Computed values

## Sc2Te in Pnma, at 600 K
DFT-r2SCAN results
remark: metallic, and in good metals electrons carry most of the heat; the lattice part leaves out scattering by electrons, so may be too high
lattice thermal conductivity along the a axis within a single 100 nm grain: 0.77 W/mK
intragrain lattice thermal conductivity along b for a grain size of 100 nm: 1.3 W/mK
lattice thermal conductivity along the c axis within a single 100 nm grain: 0.93 W/mK

## Cs4CaMg3F12 in R-3m, at 600 K
DFT-r2SCAN results
lattice thermal conductivity along the a axis within a single 100 nm grain: 0.87 W/mK
intragrain lattice thermal conductivity along b for a grain size of 100 nm: 0.87 W/mK
lattice thermal conductivity along the c axis within a single 100 nm grain: 1.3 W/mK

## Mn5O9F in P1, at 300 K
r2SCAN+U+rVV10 results
lattice thermal conductivity along the a axis within a single 100 nm grain: 5.1 W/mK
intragrain lattice thermal conductivity along b for a grain size of 100 nm: 31 W/mK
lattice thermal conductivity along the c axis within a single 100 nm grain: 29 W/mK

## CaMgGe2O6 in C2/c, at 600 K
DFT-r2SCAN results
lattice thermal conductivity along the a axis within a single 100 nm grain: 1.9 W/mK
intragrain lattice thermal conductivity along b for a grain size of 100 nm: 1.6 W/mK
lattice thermal conductivity along the c axis within a single 100 nm grain: 2.6 W/mK

## La(CN2)Cl in P21/m, at 300 K
DFT-r2SCAN results
lattice thermal conductivity along the a axis within a single 100 nm grain: 3.1 W/mK
intragrain lattice thermal conductivity along b for a grain size of 100 nm: 3.2 W/mK
lattice thermal conductivity along the c axis within a single 100 nm grain: 2.0 W/mK

## Mn2O3F in Amm2, at 300 K
r2SCAN+U results
lattice thermal conductivity along the a axis within a single 100 nm grain: 27 W/mK
intragrain lattice thermal conductivity along b for a grain size of 100 nm: 16 W/mK
lattice thermal conductivity along the c axis within a single 100 nm grain: 4.0 W/mK

## Gd2W3O12 in C2/c, at 300 K
DFT-r2SCAN results
lattice thermal conductivity along the a axis within a single 100 nm grain: 1.7 W/mK
intragrain lattice thermal conductivity along b for a grain size of 100 nm: 1.6 W/mK
lattice thermal conductivity along the c axis within a single 100 nm grain: 1.4 W/mK

## Cu2Sc2Ge4O13 in P21/m, at 600 K
DFT-r2SCAN results
lattice thermal conductivity along the a axis within a single 100 nm grain: 1.5 W/mK
intragrain lattice thermal conductivity along b for a grain size of 100 nm: 1.6 W/mK
lattice thermal conductivity along the c axis within a single 100 nm grain: 2.3 W/mK

## InGaS3 in Cmc21, at 300 K
r2SCAN+rVV10 results
lattice thermal conductivity along the a axis within a single 100 nm grain: 4.6 W/mK
intragrain lattice thermal conductivity along b for a grain size of 100 nm: 0.58 W/mK
lattice thermal conductivity along the c axis within a single 100 nm grain: 3.2 W/mK

## BaTiTeO6 in P-31c, at 600 K
DFT-r2SCAN results
lattice thermal conductivity along the a axis within a single 100 nm grain: 2.6 W/mK
intragrain lattice thermal conductivity along b for a grain size of 100 nm: 2.6 W/mK
lattice thermal conductivity along the c axis within a single 100 nm grain: 1.4 W/mK

## EuIr4In2Ge4 in I-42m, at 300 K
DFT-r2SCAN results
lattice thermal conductivity along the a axis within a single 100 nm grain: 2.3 W/mK
intragrain lattice thermal conductivity along b for a grain size of 100 nm: 2.3 W/mK
lattice thermal conductivity along the c axis within a single 100 nm grain: 2.0 W/mK

## CaB2C2 in I4/mcm, at 300 K
DFT-r2SCAN results
lattice thermal conductivity along the a axis within a single 100 nm grain: 32 W/mK
intragrain lattice thermal conductivity along b for a grain size of 100 nm: 32 W/mK
lattice thermal conductivity along the c axis within a single 100 nm grain: 9.1 W/mK

## Ba2AuScO4 in P4/mmm, at 300 K
DFT-r2SCAN results
lattice thermal conductivity along the a axis within a single 100 nm grain: 2.8 W/mK
intragrain lattice thermal conductivity along b for a grain size of 100 nm: 2.8 W/mK
lattice thermal conductivity along the c axis within a single 100 nm grain: 2.9 W/mK

## AsSeI in P21/c, at 300 K
r2SCAN+rVV10 results
lattice thermal conductivity along the a axis within a single 100 nm grain: 0.44 W/mK
intragrain lattice thermal conductivity along b for a grain size of 100 nm: 1.7 W/mK
lattice thermal conductivity along the c axis within a single 100 nm grain: 0.42 W/mK

## FeInF6 in R-3, at 300 K
r2SCAN+U results
lattice thermal conductivity along the a axis within a single 100 nm grain: 3.6 W/mK
intragrain lattice thermal conductivity along b for a grain size of 100 nm: 3.6 W/mK
lattice thermal conductivity along the c axis within a single 100 nm grain: 4.8 W/mK

## Li8CoO6 in P63cm, at 300 K
r2SCAN+U results
lattice thermal conductivity along the a axis within a single 100 nm grain: 5.2 W/mK
intragrain lattice thermal conductivity along b for a grain size of 100 nm: 5.2 W/mK
lattice thermal conductivity along the c axis within a single 100 nm grain: 4.5 W/mK

## Mn3PtO8 in R-3m, at 300 K
r2SCAN+U+rVV10 results
lattice thermal conductivity along the a axis within a single 100 nm grain: 38 W/mK
intragrain lattice thermal conductivity along b for a grain size of 100 nm: 38 W/mK
lattice thermal conductivity along the c axis within a single 100 nm grain: 2.2 W/mK

## ScFe2Si2 in Pbcm, at 600 K
DFT-r2SCAN results
lattice thermal conductivity along the a axis within a single 100 nm grain: 4.7 W/mK
intragrain lattice thermal conductivity along b for a grain size of 100 nm: 5.2 W/mK
lattice thermal conductivity along the c axis within a single 100 nm grain: 7.7 W/mK

## HgMoO4 in C2/c, at 600 K
DFT-r2SCAN results
lattice thermal conductivity along the a axis within a single 100 nm grain: 2.0 W/mK
intragrain lattice thermal conductivity along b for a grain size of 100 nm: 0.82 W/mK
lattice thermal conductivity along the c axis within a single 100 nm grain: 1.6 W/mK

## PdSe2 in P21/c, at 300 K
r2SCAN+rVV10 results
lattice thermal conductivity along the a axis within a single 100 nm grain: 2.5 W/mK
intragrain lattice thermal conductivity along b for a grain size of 100 nm: 7.3 W/mK
lattice thermal conductivity along the c axis within a single 100 nm grain: 11 W/mK

## MgNiO2 in P4/mmm, at 300 K
r2SCAN+U results
lattice thermal conductivity along the a axis within a single 100 nm grain: 21 W/mK
intragrain lattice thermal conductivity along b for a grain size of 100 nm: 21 W/mK
lattice thermal conductivity along the c axis within a single 100 nm grain: 15 W/mK

## Ca5As4P4 in C2/m, at 300 K
DFT-r2SCAN results
lattice thermal conductivity along the a axis within a single 100 nm grain: 2.4 W/mK
intragrain lattice thermal conductivity along b for a grain size of 100 nm: 2.0 W/mK
lattice thermal conductivity along the c axis within a single 100 nm grain: 2.7 W/mK

## ScHfTaO6 in P42nm, at 300 K
DFT-r2SCAN results
lattice thermal conductivity along the a axis within a single 100 nm grain: 6.3 W/mK
intragrain lattice thermal conductivity along b for a grain size of 100 nm: 6.3 W/mK
lattice thermal conductivity along the c axis within a single 100 nm grain: 6.0 W/mK

## Lu4Hf3O12 in P-1, at 600 K
DFT-r2SCAN results
lattice thermal conductivity along the a axis within a single 100 nm grain: 2.3 W/mK
intragrain lattice thermal conductivity along b for a grain size of 100 nm: 2.6 W/mK
lattice thermal conductivity along the c axis within a single 100 nm grain: 2.1 W/mK